PET-MAD-S 1.6 (machine-learned potential) predicts that TiAlN2 [I-42d, tetragonal] has a unit-cell volume of 181.7 Å³ and a number of atoms in the cell of 16.
r2SCAN+rVV10 predicts that KCeGeSe4 [P21, monoclinic] has a volume of the conventional unit cell (Z = 2) of 408.1 Å³.
r²SCAN predicts that CeY2H6 [I4/mmm] has a volume of the conventional unit cell of 226.1 Å³ and a number of atoms in the cell of 18.
r²SCAN predicts that SmPt2B2C [I4/mmm] has a unit-cell volume of 156.6 Å³ and a number of atoms in the cell of 12.
r²SCAN gives NaBe2BO3F2 [P63, hexagonal] a unit cell volume (Z = 2) of 150.1 Å³.
MACE-MPA-0 (machine-learned potential) gives Ba2BiNbO6 [C2/m] a conventional cell volume (20 atoms) of 328.4 Å³.
SevenNet-0 (machine-learned potential) predicts that SnGe2Si5 [R3m, rhombohedral] has a unit-cell volume (hexagonal axes, 24 atoms) of 544.9 Å³.
SevenNet-l3i5 (machine-learned potential) gives NiAs-type MnSb [P63/mmc, hexagonal] (remark: not the ground state) a unit cell volume (Z = 2) of 81.47 Å³.
HSE gives Na5AuCl4 [C2/m, monoclinic] a cell volume of 473.4 Å³, a number of formula units Z of 2 and a volume per atom of 23.67 Å³.
r²SCAN predicts that TiVC2 [P63/mmc] has a unit cell volume of 75.81 Å³ and a number of atoms in the cell of 8.
r2SCAN+U gives KFeO2 [R32] a volume of the unit cell (hexagonal axes, Z = 9) of 670.7 Å³ and a volume per atom of 18.63 Å³.
PET-MAD-S 1.6 (machine-learned potential) gives Y6GeTe3Se2 [C2/m] a volume of the unit cell of 645.8 Å³ and a number of atoms in the cell of 24.
SevenNet-0 (machine-learned potential) predicts that ScTiTaO6 [P-31c, trigonal] has a unit cell volume (Z = 2) of 209.7 Å³ and a volume per atom of 11.65 Å³.
HSE predicts that Na3TeO4Cl [P-43m, cubic] has a unit cell volume (Z = 1) of 162.9 Å³.
GGA-PBE predicts that Cs3Sb [P63/mmc, hexagonal] has a conventional cell volume of 462.5 Å³, a number of atoms in the cell of 8 and a volume per atom of 57.81 Å³.
GAM predicts that Sr2SbAsH2 [Pm, monoclinic] has a volume of the conventional unit cell (6 atoms) of 155.9 Å³.
r²SCAN predicts that Ra2LaCu2TaO8 [P4/mmm] has a unit cell volume (Z = 1) of 197.3 Å³.
PET-OMAD-S (machine-learned potential) gives B2NP [Pmn21, orthorhombic] a unit cell volume of 68.18 Å³, a number of atoms in the cell of 8 and a volume per atom of 8.522 Å³.
r²SCAN gives GdYAg2Se4 [Cmm2, orthorhombic] a volume of the conventional unit cell (Z = 2) of 398.2 Å³.
MACE-MPA-0 (machine-learned potential) predicts that GeHf2O6 [C2] has a cell volume V (Z = 2) of 313.3 Å³.
r²SCAN predicts that Rh2CoAl [Fm-3m, cubic] has a volume of the conventional unit cell (Z = 4) of 208.0 Å³ and a volume per atom of 13.00 Å³.
r2SCAN+rVV10 gives V3Ru2 [P4/mmm, tetragonal] a volume of the unit cell of 131.5 Å³, a number of formula units Z of 2 and a volume per atom of 13.15 Å³.
rev-vdW-DF2 gives Mo2C [Pbcn] a unit cell volume (Z = 4) of 148.8 Å³.
r2SCAN+rVV10 gives Ti2O3(OH)2·2H2O [C2/m] a cell volume of 252.0 Å³, a number of atoms in the cell of 30 and a volume per atom of 8.400 Å³.